Computed values

When KMnTe2 (I-4m2) is calculated with r2SCAN+rVV10, the states at Fermi level with spin-orbit coupling is 0.38 per eV per atom.
We ran r²SCAN on Al6CuCa (#123) and found that its mean interband ε2 from 800 to 2500 nm is 33.
When GaInSc2N4 (#10) is calculated with r²SCAN, the mean distance from the Ga site to its 6 nearest neighbours is 2.216 Å.
We ran r2SCAN+rVV10 on KCeSiS4 (P21) and found that its mean Bader basin volume (K) is 21.5 Å³, its mean Bader basin volume (Ce) is 20.1 Å³, its mean Bader basin volume (Si) is 5.4 Å³ and its mean Bader basin volume (S) is 32.3 Å³.
We ran r²SCAN on RuZnCa2O6 (#12) and found that its bulk modulus is 153 GPa.
When Ba2Zn4Ga3Al (P-4m2) is calculated with r²SCAN, the permittivity at 633 nm (ε1) is 0.87 and the permittivity at 633 nm (ε2) is 18.
We ran r2SCAN+rVV10 on amorphous Al60La40 oxynitride with 44% N (remark: a learned potential made the glass; this method failed its lab check; its conductivities tend to be low) and found that its Allen-Feldman thermal conductivity (100 K) is 0.356 W/(m K), its Allen-Feldman thermal conductivity (150 K) is 0.521 W/(m K), its Allen-Feldman thermal conductivity (200 K) is 0.645 W/(m K), its Allen-Feldman thermal conductivity (250 K) is 0.734 W/(m K), its Allen-Feldman thermal conductivity (400 K) is 0.878 W/(m K) and its Allen-Feldman thermal conductivity (500 K) is 0.923 W/(m K).
We ran r2SCAN+rVV10 on LiCeEuSe3 (Cmcm) and found that its mean Bader charge (Li) is 0.86 e, its mean Bader charge (Ce) is 1.76 e, its mean Bader charge (Eu) is 1.50 e and its mean Bader charge (Se) is -1.38 e.
When CaGeF4 (Amm2) is calculated with r²SCAN, the computed least direct gap is 5.06 eV.
When B2AsSb (#160) (uniaxial strain ε = -3% along [1-100]) is calculated with r²SCAN, the energy relative to the unstrained cell is 11.80 meV/atom and the uniaxial stress, positive in tension is -7.938 GPa.
When Ga2AuLa (#63) is calculated with r²SCAN, the states at the Fermi level per eV per atom of its element (La 5d) is 0.38, the states at the Fermi level per eV per atom of its element (La 4f) is 0.067, the states at the Fermi level per eV per atom of its element (Au 5d) is 0.070, the states at the Fermi level per eV per atom of its element (Ga 4s) is 0.034 and the states at the Fermi level per eV per atom of its element (Ga 4p) is 0.18.
When Cr4MgCuSe8 (#216) (at T = 300 K) is calculated with r²SCAN (remark: metallic, and in good metals electrons carry most of the heat; the lattice part leaves out scattering by electrons, so may be too high), the lattice thermal conductivity is 7.8 W/(m K), the isotopically pure lattice thermal conductivity is 7.9 W/(m K), the lattice thermal conductivity in 100 nm grains is 3.8 W/(m K), the lattice thermal diffusivity is 4.2 mm²/s, the isochoric heat capacity is 1.84 MJ/(m³ K) and the heat capacity weighted anharmonic linewidth percent of frequency is 0.85.
We ran r2SCAN+rVV10 on AuPtTe4 (#12) and found that its interband ε2 (0.5 eV) is 94, its interband ε2 (0.75 eV) is 78, its interband ε2 (1 eV) is 59, its interband ε2 (1.25 eV) is 51, its interband ε2 (1.5 eV) is 38 and its interband ε2 (2 eV) is 22.
When Al3NiLa (#62) is calculated with r²SCAN, the shear modulus is 55.7 GPa, the Young's modulus is 137 GPa, the Poisson ratio is 0.23, the density is 4.94 g/cm³, the hydrostatic bulk modulus is 83.2 GPa and the universal anisotropy index is 0.24.
We ran r2SCAN+D3(BJ) on NaRbTeCl6 (#149) (uniaxial strain ε = -2.4% along [1-100]) and found that its mean electronic relative permittivity is 2.849 and its long-wavelength refractive index (mean over directions) is 1.688.
We ran r²SCAN on Rh2Ni3Y (#65) and found that its elastic constant (C44) is 81.4 GPa, its elastic constant (C55) is 71.1 GPa and its elastic constant (C66) is 71.1 GPa.
When PtAuS2O8 (#12) is calculated with r²SCAN, the energy above hull is 83 meV/atom, the cohesive energy is 4.02 eV/atom, the density is 5.47 g/cm³ and the formation energy with spin-orbit coupling is -0.870 eV/atom.
When Nb2AlSb3 (P-4m2) is calculated with r²SCAN, the unscreened plasma energy of free electrons is 1.81 eV, the least unscreened plasma energy over polarisations is 1.62 eV, the lowest plasmon is 17.95 eV, the sunlight absorbed by an opaque piece is 52 %, the daylight through a 10 nm film is 21 % and the width of hyperbolic range is 0.00 eV.
When geikielite (TiMgO3) is calculated with BLYP, the isotropic shear modulus is 80.6 GPa, the isotropic Young's modulus is 205 GPa, the isotropic Poisson's ratio is 0.275, the elastic constant C11 is 301 GPa, the elastic constant C12 is 122 GPa and the elastic constant C13 is 72.9 GPa.
We ran r2SCAN+rVV10 and r2SCAN on AlAgTeS (#9) and found that its elastic constant (C11) is 84.8 GPa, its elastic constant (C12) is 39.5 GPa, its elastic constant (C13) is 51.3 GPa, its elastic constant (C22) is 87.5 GPa, its elastic constant (C23) is 53.3 GPa and its elastic constant (C33) is 70.4 GPa.
When MgXe2F16As2 (#55) is calculated with HSE06, the electronic permittivity is 2.06, the refractive index is 1.44, the birefringence is 0.108, the reflectance below the gap is 0.032 and the electronic polarisability is 20.7 Å³ per formula unit.
When substitutional carbon on the antimony site in wurtzite InSb is calculated with r2SCAN+rVV10 with HSE06 band edges, the transition level above valence band (0/-1) is 0.03 eV and the transition level below conduction band (0/-1) is 0.34 eV.
We ran PBEsol on In3CoNi2 (#65) and found that its lowest optical phonon at the zone centre (negative if imaginary) is 79.15 cm⁻¹, its electron-phonon coupling constant λ is 0.186 and its electrons' mean free path at 300 K is 12.38 nm.
When AlPoAt (#14) is calculated with r2SCAN+rVV10, the field gradient Vzz (At) is 108 ×10²¹ V/m² and the field gradient's asymmetry (At) is 0.09.
We ran Meep, on r2SCAN+U with the gap of HSE06 on WNd2O6 (#19) and found that its wire-grid extinction ratio at 193 nm is 38.8 dB and its wire-grid transmittance at 193 nm is 28 %.
We ran r2SCAN+rVV10 on Pm-3n Nb3Pt(100) on Pnma Sb2S3(100) and found that its shortest distance across is 2.35 Å and its interface dipole is -0.814 eV.
When Hf2N2O (I4/mmm) is calculated with WC, the computed smallest direct gap is 2.144 eV.
When SnPuKF6 (#143) is calculated with r2SCAN+U, the nearest neighbours (Sn–F) is 2.23 Å, the nearest neighbours (Pu–F) is 2.40 Å and the nearest neighbours (K–F) is 2.53 Å.
When Sr3ScCrO6 (R-3c) (temperature: 300, mass of: Cr, mass: 69.7) is calculated with Boltzmann equation in PET-OMat, on a structure that the potential relaxed and DFT didn't, with Cr's mass set to 69.7 (remark: without scattering by spins), the lattice thermal conductivity along b at 300 K by the Boltzmann equation in a learned potential, with one element's mass changed is 4.33 W/(m K) and the lattice thermal conductivity along c at 300 K by the Boltzmann equation in a learned potential, with one element's mass changed is 9.24 W/(m K).
When n-type conduction in ScCuCaSe3 (#11) is calculated with HSE06 + spin-orbit coupling, the Seebeck coefficient at 300 K (doping 1e+18 per cm³) is -488 μV/K, the Seebeck coefficient at 300 K (doping 1e+19 per cm³) is -291 μV/K, the Seebeck coefficient at 300 K (doping 1e+20 per cm³) is -104 μV/K and the Seebeck coefficient at 300 K (doping 1e+21 per cm³) is -18 μV/K.
We ran r2SCAN + spin-orbit coupling on n-type conduction in SiP2Se6 (#146) and found that its Seebeck coefficient at 300 K (doping 1e+18 per cm³) is -322 μV/K, its Seebeck coefficient at 300 K (doping 1e+19 per cm³) is -144 μV/K, its Seebeck coefficient at 300 K (doping 1e+20 per cm³) is -43 μV/K and its Seebeck coefficient at 300 K (doping 1e+21 per cm³) is -75 μV/K.
We ran r²SCAN on SnSrBa (#62) and found that its electronic permittivity is 15.8, its ionic permittivity is 11.0, its refractive index is 3.98, its birefringence is 0.092, its reflectance below the gap is 0.358 and its electronic polarisability is 24.5 Å³ per formula unit.